{"formula": "BeGaSiP3", "sg": "P2221", "xc": "r2SCAN+rVV10", "conventional cell volume (72 atoms) [Å³]": 1279, "volume per atom [Å³]": 17.76}
{"formula": "Sn5C", "sg": "P3m1", "xc": "r²SCAN", "conventional cell volume (6 atoms) [Å³]": 172.4}
{"formula": "Cs2PdI4", "sg": "Immm", "xc": "r2SCAN+rVV10", "conventional cell volume [Å³]": 744.8, "number of atoms in the cell": 14, "volume per atom [Å³]": 53.20}
{"formula": "SrPbMgH6", "sg": "P3m1", "xc": "WC", "conventional cell volume (9 atoms) [Å³]": 109.0}
{"formula": "Ru4ZnSi3", "sg": "P4/mmm", "xc": "r²SCAN", "conventional cell volume [Å³]": 100.0, "number of atoms in the cell": 8}
{"formula": "GaAl3In2N6", "sg": "P3m1", "xc": "GGA-PBE", "conventional cell volume (12 atoms) [Å³]": 150.6}
{"formula": "Zn4SeTe3", "sg": "P3m1", "xc": "PET-OMat-S (machine-learned potential)", "conventional cell volume [Å³]": 224.7, "number of formula units Z": 1}
{"formula": "BaVF6", "sg": "R-3m", "xc": "HSE", "conventional cell volume (hexagonal axes) [Å³]": 344.2, "number of atoms in the cell": 24}
{"formula": "Zn6S5Se", "sg": "P31m", "xc": "rev-vdW-DF2", "conventional cell volume [Å³]": 246.9, "number of atoms in the cell": 12}
{"formula": "Na3Li2InO4", "sg": "C2", "xc": "vdW-DF-cx", "conventional cell volume [Å³]": 286.2, "number of formula units Z": 2, "volume per atom [Å³]": 14.31}
{"formula": "V2O5", "sg": "P-1", "xc": "r2SCAN+D3(BJ)", "conventional cell volume [Å³]": 90.36, "number of atoms in the cell": 7}
{"formula": "FeTeO3F", "sg": "P21/c", "xc": "HSE", "remark": "not the ground state", "conventional cell volume [Å³]": 324.0, "number of atoms in the cell": 24, "volume per atom [Å³]": 13.50}
{"formula": "In2AlGaSe4", "sg": "P1", "xc": "GGA-PBEsol", "conventional cell volume (8 atoms) [Å³]": 206.1}
{"formula": "Cu3TaTe3Se", "sg": "R3m", "xc": "PET-OMat-S+D3(BJ) (machine-learned potential)", "conventional cell volume (hexagonal axes, 24 atoms) [Å³]": 571.1, "volume per atom [Å³]": 23.80}
{"formula": "CaIrRuSi2", "sg": "I-4m2", "xc": "HSE", "conventional cell volume (Z = 2) [Å³]": 166.5}
{"formula": "LaCoIrSi2", "sg": "I-4m2", "xc": "r²SCAN", "conventional cell volume (Z = 2) [Å³]": 169.3}